| crystal | symmetry | case | theory | magnetic moment per atom [μB/atom] |
|---|---|---|---|---|
| FeRuPt2 | P4/mmm | - | PBEsol | 0.92 |
| Cs1 Ni1 Pu2 Se4 | Cmcm | - | r²SCAN+rVV10 | 1.12 |
| Cs2Eu2PAs | P4mm | - | r²SCAN | 2.33 |
| F6 Mn2 Pb1 | P-31m | antiferromagnetic order between adjacent (0001) planes | optB88-vdW+U+SOC | 0.00 |
| Ge1 N2 Zn1 | Pmc2_1 | - | r²SCAN | 0.00 |
| Sn1 Ta2 V3 | P6_3/mmc | - | r²SCAN | 0.00 |
| Hf1 Rb8 S4 | F-43m | - | r²SCAN+rVV10 | 0.00 |
| fergusonite CeNbO4 | - | - | r²SCAN+U | 0.17 |